Simulation summary

La6InAgZn4 in I4/mmm, +2.4% uniaxial strain along [001], other dimensions held; PET-OMat-S (machine-learned potential); lowest q = 0 optical phonon frequency ν_opt (minus sign if imaginary) 27.35 cm⁻¹
Ru3CdSiGe in #139, on the lattice of Ru3ZnSiGe; DFT (r2SCAN); lowest q = 0 optical phonon frequency ν_opt (minus sign if imaginary) -29.87 cm⁻¹